First-principles data

[DFT (r2SCAN)] CaPd2Au in R-3m: single-crystal elastic constant C11 = 168 GPa, single-crystal elastic constant C12 = 82.5 GPa, single-crystal elastic constant C13 = 77.2 GPa, single-crystal elastic constant C33 = 198 GPa, single-crystal elastic constant C44 = 31.5 GPa, single-crystal elastic constant C14 = 9.6 GPa
[hybrid DFT (HSE06)] SmIG (Fe5O12Sm3) (remark: 4f levels left out): calculated direct band gap = 3.31 eV
[DFT (r2SCAN)] Ba2GaMg2 in C2/c: absolute value of eQV_zz/h at the magnesium nucleus = 6.17 MHz, frequency of the uppermost Mg NQR line = 1.77 MHz, principal component of the electric field gradient at the gallium site = -1.92 ×10²¹ V/m², (Vxx − Vyy)/Vzz at the Ga site = 0.14, absolute value of eQV_zz/h at the gallium nucleus = 7.93 MHz, frequency of the uppermost Ga NQR line = 3.98 MHz
[hybrid DFT (HSE06)] Pb2S5Te2Zn5 in R3m, constrained to the Cd2Zn5S5Te2 lattice: calculated energy band gap = 1.27 eV
[DFT (r2SCAN)] C3Ga3Hf4V2 in C2/c: volume per atom = 14.5 Å³ per atom
[r²SCAN+rVV10] film of P-6m2 WN (0001) on R-3m Ba3As2O8 (0001) (remark: this method failed a lab check: work of separation): separation work = 0.85 J/m^2
[hybrid DFT (HSE06)] Cs2MoO12U3 in R-3m: calculated energy band gap = 1.07 eV
[HSE06 + spin-orbit coupling] Ag2BaCaP2 in P-3m1: relaxation-time-normalized electrical conductivity of the undoped crystal parallel to the a axis at 300 K = 6.7e-05 ×10¹⁸ per Ω m s, relaxation-time-normalized electrical conductivity of the undoped crystal parallel to the a axis at 600 K = 0.046 ×10¹⁸ per Ω m s, relaxation-time-normalized electrical conductivity of the undoped crystal parallel to the a axis at 900 K = 0.53 ×10¹⁸ per Ω m s, intrinsic σ/τ along c at 300 K = 2.1e-05 ×10¹⁸ per Ω m s, intrinsic σ/τ along c at 600 K = 0.013 ×10¹⁸ per Ω m s, intrinsic σ/τ along c at 900 K = 0.13 ×10¹⁸ per Ω m s